Compound & Symmetry & System & Method & Result & observed \\
\hline
NbPtCu4 & F-43m & +1.6% biaxial strain in the (110) plane, other dimensions held & r²SCAN & minimum optical phonon frequency ω$_{min}$ at the Γ point (imaginary modes negative) 91.67 1/cm & - \\
CoNi2Cu & I-4m2 & - & GGA-PBEsol & DOS near E$_{F}$ (about ±0.4 eV) 1.195 states/eV per atom; DOS spin polarization near E$_{F}$ -65.03 %; maximum atom-resolved spin moment 1.702 μB & - \\
RbTl2AsBr6 & R-3 & - & r2SCAN+rVV10 & Bader volume averaged over Rb sites 28.9 Å^3; Bader volume averaged over Tl sites 36.0 Å^3; Bader volume averaged over As sites 15.6 Å^3; Bader volume averaged over Br sites 38.6 Å^3 & - \\
wurtzite CdSe & - & (10-10) surface, 14.9 Å film & WC & calculated direct band gap 0.961 eV & bulk CdSe (P63mc): band gap = 1.7 eV (300 K) \\
kilchoanite (Ca$_{3}$O$_{7}$Si$_{2}$) & - & CB electrons & HSE06 + spin-orbit coupling & highest power factor normalised by the relaxation time at room temperature 2.9 ×10¹⁰ W/(m K² s); highest power factor normalised by the relaxation time at 600 K 7.9 ×10¹⁰ W/(m K² s); highest power factor normalised by the relaxation time at 900 K 13 ×10¹⁰ W/(m K² s) & - \\
rhombohedral AlBa$_{2}$Ir & R3m, no. 160 & - & GGA-PBEsol & volume per atom 35.2 A^3/atom & - \\
orthorhombic AlNb$_{2}$Ti & Ama2, no. 40 & - & r²SCAN & ΔH$_{f}$ -0.23 eV per atom & - \\
cubic Ni$_{7}$V & Fm-3m, no. 225 & - & r2SCAN + spin-orbit coupling & local orbital moment on V for spin quantisation along the a axis -0.012 μB & - \\
trigonal Au$_{3}$InNi$_{3}$Sn$_{5}$ & P3m1, no. 156 & neutral Au monovacancy (site 2 of 3), 36-atom cell, from the pure elements & GGA-PBEsol & E$_{form}$ 1.31 eV & - \\
PbSnO3/SrHf0.75Ti0.25O3 on PbSnO3(001) & - & - & a dielectric-dependent hybrid + spin-orbit coupling & valence band offset (PbSnO$_{3}$ relative to SrHf$_{0.75}$Ti$_{0.25}$O$_{3}$) 0.868 eV; calculated E$_{g}$(PbSnO$_{3}$) 3.003 eV; calculated E$_{g}$(SrHf$_{0.75}$Ti$_{0.25}$O$_{3}$) 4.819 eV & - \\
tetragonal GeP$_{4}$SnZn$_{2}$ & I-4, no. 82 & - & r2SCAN shifted to the HSE06 gap & refractive index at 589 nm (E ⊥ c) 3.66; refractive index at 589 nm for light polarized along c 3.67 & - \\
half-Heusler AsCoTi & F-43m, no. 216 & - & r²SCAN & shear modulus μ 100 GPa; E-modulus 253 GPa; Poisson coefficient 0.26; ρ 7.00 g cm⁻³; modulus of hydrostatic compression 177 GPa; universal anisotropy 0.01 & - \\
wadsleyite (Mg$_{2}$O$_{4}$Si) & Imma, no. 74 & (001) surface, terminated by half a plane of Mg$_{2}$O$_{8}$, with Mg beneath & r²SCAN & γ$_{surf}$ 1.58 J/m^2 & - \\
alpha-quartz O$_{2}$Si & - & at 600 K & r²SCAN & lattice thermal conductivity 3.2 W m⁻¹ K⁻¹; lattice thermal conductivity κ$_{pure}$ of isotopically pure material 3.2 W m⁻¹ K⁻¹; lattice thermal conductivity including grain-boundary scattering (100 nm grains) 3.0 W m⁻¹ K⁻¹; thermal diffusivity due to phonons 1.2 mm²/s; volumetric specific heat at constant volume 2.72 MJ/(m³ K); heat-capacity-weighted anharmonic phonon linewidth as a percentage of frequency 4.3 & - \\
hexagonal AuGeSc & P6$_{3}$mc, no. 186 & - & GGA-PBEsol & magnetization M 0.00 μ_B/atom & - \\
tetragonal Al$_{2}$Cu$_{2}$Y & I4/mmm, no. 139 & - & r²SCAN & real part of the dielectric function at 633 nm -4.3; ε$_{2}$ at 633 nm 11 & - \\